Calculated properties

Formula; Space group; Case; Functional; Result
SrHOI; P63mc; -; DFT-r2SCAN; "frequency of the lowest Γ-point optical mode (negative values denote imaginary frequencies) 29.61 cm^-1; average electronic part of the relative permittivity 3.254; long-wavelength refractive index n_∞ averaged over polarisation directions 1.804; optical birefringence (extraordinary minus ordinary) -0.005"
ordered AlAs₀.₇₅Sb₀.₂₅; No. 25; +0.5% (001) biaxial strain; DFT-r2SCAN; "frequency of the lowest Γ-point optical mode (negative values denote imaginary frequencies) 74.34 cm^-1; directionally averaged lattice thermal conductivity κ_L at 300 K 50.61 W/(m K); average lattice thermal conductivity of the isotopically pure crystal at 300 K 51.50 W/(m K)"
C40 VSi₂; No. 180; -; HSE12s; frequency of the lowest Γ-point optical mode (negative values denote imaginary frequencies) 165.9 cm^-1
AlB2-type NbB2; P6/mmm; +1.6% biaxial strain in the (10-10) plane, other dimensions held; DFT-r2SCAN; frequency of the lowest Γ-point optical mode (negative values denote imaginary frequencies) 387.6 cm^-1
ordered W₀.₅Mo₀.₅Se₂; No. 8; pressurized to 4 GPa; HSE06+D3; frequency of the lowest Γ-point optical mode (negative values denote imaginary frequencies) 109.0 cm^-1
Cd3ZnSeTe3; R3m; -0.75% biaxial strain in the (10-10) plane; DFT-r2SCAN; frequency of the lowest Γ-point optical mode (negative values denote imaginary frequencies) 23.52 cm^-1
SnAgBaNaS₄; No. 82; pressurized to 2 GPa; DFT-r2SCAN; "frequency of the lowest Γ-point optical mode (negative values denote imaginary frequencies) 33.62 cm^-1; average electronic part of the relative permittivity 5.219; long-wavelength refractive index n_∞ averaged over polarisation directions 2.284; optical birefringence (extraordinary minus ordinary) -0.108"
CsBr; No. 194; with the lattice vectors of CsI; DFT-HSE06; frequency of the lowest Γ-point optical mode (negative values denote imaginary frequencies) 15.60 cm^-1